DFT results

Crystal	Space group	Method	Result
lakargiite (calcium zirconium oxide)	-	r2SCAN	cell volume (20 atoms) 259.2 Å³; volume per atom 12.96 Å³
CdCl₈Pb₃	C222	r²SCAN+rVV10	cell volume 775.7 Å³; number of formula units Z 2; volume per atom 32.32 Å³
Fe₅Ga	Cmmm	r2SCAN	cell volume (12 atoms) 145.1 Å³; volume per atom 12.09 Å³
ScCuSi	I4/mmm	r2SCAN	cell volume (12 atoms) 189.4 Å³
F₁₂Fe₃Li₅	P1	r²SCAN+U	cell volume (Z = 1) 206.4 Å³
Co₂FeNi₄Pt	P4mm	MACE-MPA-0 (machine-learned potential)	cell volume (Z = 1) 93.94 Å³
Cr₄NaO₈Tl	Pmmn	PBE+U	cell volume (Z = 2) 349.7 Å³
AlInMgO₆Si	R3	r2SCAN	cell volume (hexagonal axes, 30 atoms) 288.2 Å³